Computed values

We ran r2SCAN meta-GGA on BaRuF6 (space group P-1) and found that its energy above the convex hull is 0.0 meV per atom, its cohesive energy of the solid is 4.62 eV/atom and its mass per unit volume is 5.14 g/cm^3. When C<sub>4</sub>H<sub>4</sub>N<sub>2</sub>O<sub>3</sub> (space group P2<sub>1</sub>/c) is calculated with r2SCAN+rVV10, the energy above the convex hull is 104 meV per atom, the cohesive energy of the solid is 5.08 eV/atom and the mass per unit volume is 1.68 g/cm^3.